Calculated properties

- marcasite-type RuAs2: WC volume of the unit cell (6 atoms) 101.8 Å³
- Cu4 Fe1 S2 Se2 (space group Fmm2, orthorhombic): DFT-PBEsol volume of the unit cell (36 atoms) 626.9 Å³
- Cu1 Pd1 Pt1 Ti1 (space group F-43m, cubic): DFT (r2SCAN) unit cell volume 229.1 Å³, number of atoms in the cell 16, volume per atom 14.32 Å³
- Ir2 Si2 Sr1 (space group I4/mmm, tetragonal): revTPSS volume of the conventional unit cell (10 atoms) 174.1 Å³
- Er(SeO3)Cl (space group Pnma): DFT (r2SCAN) conventional cell volume 433.9 Å³, number of formula units Z 4
- S2 Sn1 (space group P42/nmc, tetragonal): r2SCAN+D3(BJ) cell volume (6 atoms) 155.3 Å³
- H2 Ra2 S1 (space group I4/mmm, tetragonal): DFT-PBEsol cell volume V (10 atoms) 239.5 Å³
- Ge3 Si3 Sn2 (space group Cm, monoclinic): MACE-MPA-0 (machine-learned potential) volume of the conventional unit cell (16 atoms) 397.1 Å³
- Al1 Hf1 Zn1 (space group I4mm, tetragonal): r2SCAN+rVV10 unit cell volume (Z = 2) 100.5 Å³
- Ba1 O4 S1 (space group I41/amd, tetragonal): DFT (r2SCAN) unit-cell volume (24 atoms) 346.1 Å³, volume per atom 14.42 Å³
- Al1 Cu1 (space group Pm-3m, cubic): HISS unit cell volume 26.31 Å³, number of atoms in the cell 2
- CoCuPd8 (space group Cmmm): hybrid DFT (HSE06) volume of the unit cell 289.9 Å³, number of formula units Z 2
- Ba1 Ni1 O3 (space group R-3m, rhombohedral): r2SCAN+U unit-cell volume (hexagonal axes) 1554 Å³, number of atoms in the cell 120
- Ag1 Ba1 F6 Ni1 (space group C2, monoclinic): r2SCAN+U unit-cell volume 299.2 Å³, number of atoms in the cell 18
- β-Sn3N4 (space group P63/m): revPBE cell volume V (Z = 2) 249.4 Å³
- C9H17NO2 (space group P-1, triclinic): r2SCAN+rVV10 unit cell volume 416.4 Å³, number of atoms in the cell 58
- Au2 Hg2 Te4 Zn1 (space group I-42m, tetragonal): r2SCAN+rVV10 cell volume (Z = 2) 568.4 Å³
- Au3 Co1 (space group Pm-3m, cubic): MACE-MPA-0 (machine-learned potential) (remark: not the ground state) volume of the unit cell 66.21 Å³, number of formula units Z 1
- cubic ZnTe: PBE+D3(BJ) unit-cell volume 228.1 Å³, number of formula units Z 4
- Cu2Al2Te3S (space group C2): DFT (r2SCAN) unit cell volume 396.8 Å³, number of atoms in the cell 16
- Cl8 Hg2 K2 Pd1 (space group C2/m, monoclinic): r2SCAN+rVV10 unit cell volume (Z = 2) 668.1 Å³, volume per atom 25.70 Å³
- Co6 Ge3 Si3 V1 (space group P6mm, hexagonal): DFT-PBEsol unit cell volume 153.3 Å³, number of formula units Z 1
- Er3 Ga1 O1 (space group Pm-3m, cubic): MACE-MPA-0 (machine-learned potential) conventional cell volume (5 atoms) 102.1 Å³
- Rb4KNp3O12 (space group I4/mmm): r2SCAN+U unit cell volume (40 atoms) 675.6 Å³